[r2SCAN] CaV2O6 [C2/m]: cell volume = 254.9 Å³, number of atoms in the cell = 18, volume per atom = 14.16 Å³
[r2SCAN] Hf5N4 [I4/m, no. 87]: volume of the conventional unit cell (18 atoms) = 231.3 Å³
[LDA] MnZn3O4 [P-43m, no. 215]: unit cell volume = 93.15 Å³, number of atoms in the cell = 8
[PBEsol] Pt3PdSi2 [C222]: volume of the unit cell (12 atoms) = 182.7 Å³, volume per atom = 15.22 Å³